## monoclinic AsPSb2 [Cm, monoclinic]
r2SCAN+rVV10 results
volume of the conventional unit cell (Z = 2): 210.9 Å³

## TaGe2 [P6222]
r2SCAN results
volume of the conventional unit cell (9 atoms): 144.3 Å³

## monoclinic NbPd2 [C2/m, monoclinic]
r2SCAN results
volume of the conventional unit cell (6 atoms): 93.45 Å³
volume per atom: 15.58 Å³

## orthorhombic Pd3Pt [Cmmm, orthorhombic]
PBEsol results
volume of the conventional unit cell (Z = 2): 117.1 Å³

## orthorhombic Cd2Hg3S3Se2 [Imm2, orthorhombic]
PET-OMAD-S (machine-learned potential) results
volume of the conventional unit cell: 528.2 Å³
number of formula units Z: 2

## monoclinic Co10NiPt5 [Pm, monoclinic]
PBEsol results
volume of the conventional unit cell: 192.8 Å³
number of atoms in the cell: 16
volume per atom: 12.05 Å³

## orthorhombic Ca3Zn2 [Immm, orthorhombic]
r2SCAN results
volume of the conventional unit cell: 281.5 Å³
number of formula units Z: 2

## trigonal AlHf3N2ScZr [P3m1, trigonal]
SevenNet-l3i5 (machine-learned potential) results
volume of the conventional unit cell: 133.4 Å³
number of formula units Z: 1

## cubic AlRu7 [Fm-3m, cubic]
GFN1-xTB (tight binding) results
volume of the conventional unit cell: 429.9 Å³
number of formula units Z: 4
volume per atom: 13.43 Å³

## monoclinic ordered Cu2ZrTe0.5S2.5 [Cm, monoclinic]
PET-OMAD-S (machine-learned potential) results
volume of the conventional unit cell (24 atoms): 464.2 Å³
volume per atom: 19.34 Å³

## Ag3Cd2SbO6 [C2/m]
r2SCAN results
volume of the conventional unit cell (24 atoms): 360.3 Å³

## tetragonal AuF4K [I4/mcm, tetragonal]
PBE+D3(BJ) results
volume of the conventional unit cell (24 atoms): 428.7 Å³
volume per atom: 17.86 Å³

## monoclinic Ge3O8Sn5 [Cm, monoclinic]
rev-vdW-DF2 results
volume of the conventional unit cell: 540.2 Å³
number of formula units Z: 2

## B1 OSr
rigid-ion Morse (force field) results
volume of the conventional unit cell: 136.2 Å³
number of formula units Z: 4
volume per atom: 17.03 Å³

## orthorhombic InO4V
BEEF-vdW results
volume of the conventional unit cell: 342.5 Å³
number of formula units Z: 4

## LiMgPdIn [F-43m]
r2SCAN results
volume of the conventional unit cell: 275.4 Å³
number of atoms in the cell: 16

## tetragonal AlMg3Y4 [P4/mmm, tetragonal]
HISS results
volume of the conventional unit cell: 213.2 Å³
number of atoms in the cell: 8
volume per atom: 26.65 Å³

## MnO [P63mc]
HSE06 results
remark: not the ground state
volume of the conventional unit cell: 109.6 Å³
number of formula units Z: 4

## lacunar spinel GaV4Se8 [F-43m]
r2SCAN+D3 results
volume of the conventional unit cell: 1038 Å³
number of formula units Z: 4
volume per atom: 19.96 Å³

## cubic BaPb3 [Pm-3m, cubic]
PBE results
volume of the conventional unit cell (4 atoms): 136.2 Å³

## antiperovskite CCdNi3
PBEsol results
volume of the conventional unit cell: 55.36 Å³
number of formula units Z: 1

## tetragonal ordered MgIn0.25Ga3.75 [P4/mmm, tetragonal]
r2SCAN results
volume of the conventional unit cell: 365.6 Å³
number of atoms in the cell: 20

## Cu2SiSe3 [Cmc21]
r2SCAN results
volume of the conventional unit cell (24 atoms): 496.6 Å³
volume per atom: 20.69 Å³

## rhombohedral BBrCd2ClO3Rb [R3, rhombohedral]
SevenNet-l3i5 (machine-learned potential) results
volume of the conventional unit cell (hexagonal axes, Z = 3): 755.1 Å³
volume per atom: 27.97 Å³